Simulation summary

When monolayer SnS on Cr(110) is calculated with r2SCAN+rVV10 (remark: the sheet didn't stay whole), the unrelaxed interfacial cleavage energy is 4.41 J/m^2, the WF of the contact is 4.98 eV and the vacuum level shift on adding the 2D layer is -0.535 eV.

We ran r2SCAN+rVV10 on RbTlMgBr6 in P312, no. 149 and found that its energy separation between the two highest valence bands is 0.00 eV.

We ran r²SCAN on TaW2MnB4 in Pmm2, no. 25 and found that its shear modulus of elasticity is 208 GPa, its Young's modulus E is 506 GPa, its Poisson ratio (ν) is 0.22, its density is 13.2 g/cm³, its bulk modulus is 300 GPa and its universal elastic anisotropy index is 0.10.

When Sc vacancy in Sr3ScP3 in P21/c (in the growth that favours it most) is calculated with r2SCAN+rVV10 with HSE06 band edges, the formation energy in the +3 charge state with the Fermi level at the valence band maximum is -0.01 eV, the formation energy in the +2 charge state with the Fermi level at the valence band maximum is 1.02 eV, the formation energy in the +1 charge state with the Fermi level at the valence band maximum is 1.84 eV, the formation energy in the 0 charge state with the Fermi level at the valence band maximum is 3.33 eV, the formation energy in the -1 charge state with the Fermi level at the valence band maximum is 4.58 eV and the formation energy in the -2 charge state with the Fermi level at the valence band maximum is 5.78 eV.

We ran r²SCAN on IrP3O9 in P-1, no. 2 and found that its average Ir Bader charge is 1.64 e, its average P Bader charge is 3.88 e and its average O Bader charge is -1.48 e.

We ran HSE06 on Hf3Co6B3Si2Ge in Fmm2, no. 42 (biaxially strained by -0.75% in the (001) plane) and found that its atomic volume is 11.5 Å³/atom.

We ran r²SCAN on Er2SiO5 in P2_1/c, no. 14 (remark: 4f moments left out) and found that its net magnetization is 0.00 μB/atom.

We ran r²SCAN on the (210) surface of HfCuSi in Pnma (ending in Si over Hf) and found that its isotropic surface stress f (tensile positive) is 2.3 N/m.